First-principles data

dielectric-dependent PBE0 run on amorphous P0.7Y0.3O2.2/GaN gate stack (remark: a learned potential made the glass) finished: calculated Eg (insulator) = 9.109 eV
DFT (PBEsol) run on titanium manganese boride (TiMn2B4) (space group Immm, orthorhombic) finished: shear modulus of elasticity = 217 GPa, Young's modulus of elasticity = 512 GPa
DFT (PBEsol) run on Cu3Au-type Pt3Sn, biaxially strained by +1% in the (111) plane finished: minimum optical phonon frequency ω_min at the Γ point (imaginary modes negative) = 83.91 cm-1
DFT (r2SCAN) run on calcium magnesium oxide (CaMg3O4) (space group Cmmm, orthorhombic) finished: oxygen 2p occupation number per atom = 5.5, DOS-weighted average of E − E_VBM over occupied O 2p states = -1.65 eV
DFT (r2SCAN) run on manganese iron rhodium arsenide (Mn3Fe2RhAs3) (space group Amm2, orthorhombic) finished: ħω_p = 3.10 eV, Fermi-surface rms average of vF = 3.72 ×10⁵ m/s, ρ0λ product = 21.2 ×10⁻¹⁶ Ω m², lowest plasma frequency ωp = 2.65 eV, maximum Drude plasma frequency = 3.59 eV, ρ0λ along the best axis = 15.7 ×10⁻¹⁶ Ω m²
DFT (r2SCAN) run on Sr-Pt-Zn compound Sr2PtZn2 (space group C2/m, monoclinic) finished: compression modulus = 41 GPa
DFT (r2SCAN) run on Cu2ZnSnSe3S (space group Cm) finished: magnitude of e²qQ/h at the Zn site = 2.37 MHz, highest pure quadrupole resonance frequency of zinc = 0.711 MHz, principal EFG component Vzz at the Sn site = 1.87 ×10²¹ V/m², EFG asymmetry (Sn) = 0.70, principal EFG component Vzz at the S site = 9.98 ×10²¹ V/m², EFG asymmetry (S) = 0.39
r2SCAN+rVV10 run on strontium telluride (SrTe2) (space group Pnma, orthorhombic) finished: E_hull = 33 meV atom⁻¹, atomisation energy per atom = 3.64 eV atom⁻¹, ρ_calc = 5.76 g cm⁻³, energy of formation including the spin-orbit interaction = -1.322 eV atom⁻¹
hybrid DFT (HSE06) run on amorphous ZrO2, interstitial C, mean over sites (remark: this method failed its lab check; a learned potential made the glass) finished: E(-/2-) - E_VBM = 3.56 eV, E_CBM - E(-/2-) = 1.65 eV, E(2-/3-) - E_VBM = 4.78 eV, E_CBM - E(2-/3-) = 0.43 eV, E(3-/4-) - E_VBM = 3.32 eV, E_CBM - E(3-/4-) = 1.89 eV
r2SCAN+rVV10 run on Al (111)/CsICl2 (0001) interface, fit 4 finished: shortest interatomic distance across the interface = 2.22 Å, dipole potential step across the interface = -0.720 eV
DFT (r2SCAN) run on monoclinic PrAl3(BO3)4 finished: shear modulus of elasticity = 86.9 GPa, Young's modulus of elasticity = 227 GPa, lateral contraction ratio ν = 0.31, ρ_calc = 4.10 g cm⁻³, bulk modulus (K) = 187 GPa, universal anisotropy = 0.54
r2SCAN with HSE06 band edges run on K2MgH4 (space group I4/mmm), interstitial K finished: unpaired electron number in the q = +1 state = 0.00, unpaired electron number in the q = 0 state = 1
SG4 run on Ca-Au-Al compound CaAu2Al (space group R-3m, rhombohedral) (remark: doubtful: it includes the strain energy of another functional's geometry) finished: ΔHf = -0.58 eV atom⁻¹
DFT (r2SCAN) run on yttrium aluminum silicide (Y2Al3Si2) (space group C2/m, monoclinic) finished: λep = 0.27, partial λ of the lowest three phonon branches relative to λ_tot = 23 %, Tc = 0.00 K, Tc (anisotropic) = 0.00 K, electronic specific heat coefficient γ including electron-phonon enhancement = 5.6 mJ/(K² mol of formula units), density of states at the Fermi level for both spins = 0.27 per eV per atom
hybrid DFT (HSE06) run on Sr10Al4Si6O (space group Immm) finished: calculated band-gap energy = 0.00 eV
DFT (r2SCAN) run on TaVPd (space group P4mm), at 3 GPa finished: a-axis lattice constant = 3.155 Å, unit-cell edge length c = 9.182 Å, ρ_calc = 12.29 g cm⁻³, average nearest-neighbor distance = 2.654 Å, shortest Ta nearest-neighbour distance = 2.689 Å, maximum first-shell bond length around tantalum = 3.198 Å
r2SCAN with spin–orbit coupling run on Na2PbF6 (space group P-31m) finished: energy separation of the spin-split valence bands = 0.00 meV, valence-band linear Rashba/Dresselhaus spin-splitting coefficient = 0.00 eV Å, CB spin splitting = 0.00 meV, spin-splitting strength α in the conduction band = 0.00 eV Å
DFT (r2SCAN) run on lanthanum nickel aluminum germanide (La2Ni4AlGe3) (space group P-4m2, tetragonal) finished: unscreened plasma energy of the conduction electrons = 3.90 eV, lowest principal unscreened plasma frequency = 2.64 eV, energy of the lowest plasmon mode = 15.01 eV, −ε′/ε″ (633 nm) = 0.11, fraction of incident sunlight absorbed by an opaque specimen = 43 %, visible transmittance T_vis at a film thickness of 10 nm = 34 %
r2SCAN+rVV10 with HSE06 band edges run on Nd2O3 (0001)/Bi2Te3 (0001) interface (remark: 4f levels left out) finished: valence-band edge of Nd2O3 above that of Bi2Te3 = -1.46 eV, conduction-band edge of Nd2O3 above that of Bi2Te3 = 3.55 eV
r2SCAN+U run on zinc platinum oxide (ZnPt3O7) (space group Pmn21, orthorhombic), temperature: 300 finished: κL along c at 300 K (r2SCAN+U, phonon BTE) = 23.76 W/mK
DFT (r2SCAN) run on PaPuS4 (space group P4/mmm) finished: modulus of the Pa atomic spin moment with SO coupling = 0.18 Bohr magnetons, modulus of the Pu atomic spin moment with SO coupling = 4.47 Bohr magnetons, total ms (with SOC) = 4.79 μB per formula unit
DFT (r2SCAN) run on calcium silver hafnium fluoride (CaAg2HfF8) (space group Pmmm, orthorhombic) finished: Bader partial charge averaged over Ag sites = 0.81 e, Bader partial charge averaged over Ca sites = 1.70 e, Bader partial charge averaged over Hf sites = 2.94 e, Bader partial charge averaged over F sites = -0.78 e
r2SCAN+rVV10 run on Hg3Te2Br2 (space group I213) finished: electron effective mass = 0.49 mₑ
DFT (r2SCAN) run on strontium manganese platinum oxide (SrMnPtO6) (space group P312, trigonal), at a temperature of 300 K finished: median phonon group velocity (heat-carrying modes, κ_max direction) = 2.0 km/s, κ-weighted median phonon lifetime for transport along the most conductive direction = 9.1 ps
DD-PBE0 run on SrCaF4 (space group P4/nmm), 4 + 4 superlattice finished: calculated band-gap energy = 12.15 eV
r2SCAN with spin–orbit coupling run on scandium selenide (ScSe2) (space group C2/m, monoclinic) (remark: The undoped crystal's own electrons and holes change the coefficient by 10 μV/K or more up to 10¹⁸ per cm³ at 900 K, and the second set's often at heavier doping and lower temperature too. Those values hang on the gap, and on giving electrons and holes the same relaxation time. r2SCAN usually makes a gap too narrow. HSE06 gives these bands a gap of 1.90 eV) finished: undoped conductivity σ divided by scattering time τ at 900 K = 0.0038 ×10¹⁸ per Ω m s
DFT (r2SCAN) run on aluminum molybdenum oxide (Al2MoO6) (space group P1, triclinic) finished: ΔHf = -2.65 eV atom⁻¹
the RPA on formation and cohesion (on r2SCAN's orbitals) run on Ce-Ru-Sn compound Ce2Ru2Sn (space group Cmmm, orthorhombic) (remark: from white Sn) finished: E_f (RPA) = -0.499 eV atom⁻¹
DFT (r2SCAN) run on MnIr3Al2 (space group P4/mmm) finished: DOS within ~0.4 eV of EF = 0.301 states/eV per atom, largest atomic spin magnetic moment = 3.919 Bohr magnetons
DFT (r2SCAN) run on Ba2Rh2Si (space group C2/c) finished: Bader partial charge averaged over Ba sites = 1.11 e, Bader partial charge averaged over Rh sites = -1.23 e, Bader partial charge averaged over Si sites = 0.24 e
DFT (r2SCAN) run on Mg-Zn-Al compound MgZnAl3 (space group P21/m, monoclinic) finished: zinc 3d occupation number per atom = 9.9, Zn 3d-band center vs. EF (occupied states) = -8.18 eV, aluminum 3p occupation number per atom = 2.5, Al 3p-band center vs. EF (occupied states) = -4.06 eV
r2SCAN+rVV10 run on scandium tin antimonide (Sc6SnSb5) (space group C2/m, monoclinic) finished: ħω_p = 2.95 eV, Fermi-surface rms average of vF = 6.19 ×10⁵ m/s, ρ0λ product = 36.7 ×10⁻¹⁶ Ω m², lowest plasma frequency ωp = 2.92 eV, maximum Drude plasma frequency = 2.98 eV, ρ0λ along the best axis = 36.0 ×10⁻¹⁶ Ω m²